Simulation summary

PtGa2MoO6 (Cmmm) by HSE → largest atomic moment 1.17 μB, magnetisation 0.00 T